Compound & Space group & System & Method & Result \\
\hline
Bi2 Ca2 Sr1 & P$\bar{3}$m1, trigonal & at 600 kelvin & r2SCAN+rVV10 & lattice thermal conductivity 1.2 W/(m K); isotopically pure lattice thermal conductivity 1.2 W/(m K); lattice thermal conductivity in 100 nm grains 0.91 W/(m K); lattice thermal diffusivity 1.1 mm²/s; isochoric heat capacity 1.09 MJ/(m³ K); heat capacity weighted anharmonic linewidth percent of frequency 3.9 \\
Ge2 N6 Sr5 & C2/c, monoclinic & at 300 kelvin & r2SCAN meta-GGA & lattice thermal conductivity 1.1 W/(m K); isotopically pure lattice thermal conductivity 1.1 W/(m K); lattice thermal conductivity in 100 nm grains 1.1 W/(m K); lattice thermal diffusivity 0.57 mm²/s; isochoric heat capacity 1.96 MJ/(m³ K); heat capacity weighted anharmonic linewidth percent of frequency 3.9 \\
NaInO2 & R-3m & at 600 K & r2SCAN meta-GGA & lattice thermal conductivity 5.0 W/(m K); isotopically pure lattice thermal conductivity 5.1 W/(m K); lattice thermal conductivity in 100 nm grains 4.1 W/(m K); lattice thermal diffusivity 1.6 mm²/s; isochoric heat capacity 3.19 MJ/(m³ K); heat capacity weighted anharmonic linewidth percent of frequency 5.5 \\
ordered Rb$_{0.5}$K$_{0.5}$NaS & P4mm, tetragonal & at 300 kelvin & r2SCAN+rVV10 & lattice thermal conductivity (a) 1.9 W/(m K); lattice thermal conductivity (b) 1.9 W/(m K); lattice thermal conductivity (c) 1.3 W/(m K) \\
K1 Sb2 & C2/m, monoclinic & at 300 kelvin & r2SCAN+rVV10 & lattice thermal conductivity (a) 0.78 W/(m K); lattice thermal conductivity (b) 1.8 W/(m K); lattice thermal conductivity (c) 0.73 W/(m K) \\
Be2 Dy2 Ge1 O7 & P$\bar{4}$2$_1$m, tetragonal & at 300 kelvin & r2SCAN meta-GGA & lattice thermal conductivity 5.3 W/(m K); isotopically pure lattice thermal conductivity 5.4 W/(m K); lattice thermal conductivity in 100 nm grains 3.0 W/(m K); lattice thermal diffusivity 2.0 mm²/s; isochoric heat capacity 2.61 MJ/(m³ K); heat capacity weighted anharmonic linewidth percent of frequency 2.2 \\
AgInCr4Se8 & F-43m & at 300 K & r2SCAN meta-GGA & lattice thermal conductivity 5.5 W/(m K); isotopically pure lattice thermal conductivity 5.6 W/(m K); lattice thermal conductivity in 100 nm grains 2.7 W/(m K); lattice thermal diffusivity 3.2 mm²/s; isochoric heat capacity 1.74 MJ/(m³ K); heat capacity weighted anharmonic linewidth percent of frequency 1.0 \\
ordered Mg$_{0.75}$Cd$_{0.25}$Se & P$\bar{4}$3m, cubic & at 300 kelvin & r2SCAN+rVV10 & lattice thermal conductivity 8.5 W/(m K); isotopically pure lattice thermal conductivity 8.9 W/(m K); lattice thermal conductivity in 100 nm grains 4.5 W/(m K); lattice thermal diffusivity 5.9 mm²/s; isochoric heat capacity 1.45 MJ/(m³ K); heat capacity weighted anharmonic linewidth percent of frequency 0.83 \\